Calculated properties

| Crystal | Symmetry | Functional | Result |
|---|---|---|---|
| tetragonal TiAu₄ | I4/m | HSE06 | cell volume V (10 atoms) 168.9 Å³ |
| rhombohedral NaPt₂Se₃ | R3̄m | HSE06 | cell volume V (hexagonal axes, Z = 6) 842.0 Å³; volume per atom 23.39 Å³ |
| monoclinic La₂V₂B₃ | C2/m | r2SCAN | cell volume V (Z = 2) 257.7 Å³; volume per atom 18.41 Å³ |
| tetragonal CuIn₂PS₂ | I4̄m2 | r2SCAN+rVV10 | cell volume V 269.3 Å³; number of formula units Z 2 |